Calculated properties

Compound, Space group, Case, Functional, Remark, Result
Li2(B2H7)(BH4), Cmmm, -, r2SCAN meta-GGA, -, E_f -0.27 eV per atom
UCo2Ge2, I4/mmm, -, r2SCAN meta-GGA, -, magnetic moment 0.06 Bohr magnetons per atom
MgGa8Al2, P-1, -, r2SCAN meta-GGA, -, absolute value of the nuclear quadrupole coupling constant of aluminum 1.94 MHz; maximum aluminum nuclear quadrupole resonance (NQR) frequency 0.579 MHz
TlHgCl3, Pnma, electrons in the conduction band, r2SCAN+SOC, -, peak relaxation-time-normalized power factor at 300 K 8.7 ×10¹⁰ W/(m K² s); peak relaxation-time-normalized power factor at 600 K 16 ×10¹⁰ W/(m K² s); peak relaxation-time-normalized power factor at 900 K 19 ×10¹⁰ W/(m K² s)
La3Ga4Cl, I4/mcm, -, r2SCAN+SOC, "The undoped crystal's own electrons and holes change the coefficient by 10 μV/K or more up to 10²¹ per cm³ at 300 K, up to 10²¹ at 600 K and up to 10²¹ at 900 K, and the second set's often at heavier doping and lower temperature too. Those values, of which some even have their sign reversed, hang on the overlap, and on giving electrons and holes the same relaxation time. r2SCAN can close a real gap. HSE06 gives these bands no gap", intrinsic thermopower at 300 K with a scattering rate proportional to the density of states 15 uV/K; intrinsic thermopower at 600 K with a scattering rate proportional to the density of states 21 uV/K; intrinsic thermopower at 900 K with a scattering rate proportional to the density of states 23 uV/K
MnCoAl2, P4/mmm, -, r2SCAN meta-GGA, -, λ at the reflectance dip 690 nm; dip reflectance 47 %
AgV(SO4)2, C2/m, -, r2SCAN+U, -, centroid of the Ag-projected phonon DOS 68 1/cm; centroid of the V-projected phonon DOS 294 1/cm; centroid of the S-projected phonon DOS 677 1/cm; centroid of the O-projected phonon DOS 508 1/cm
LiDyTe2, P-3m1, -, r2SCAN+rVV10, -, energy offset between the first and second valence bands 0.00 eV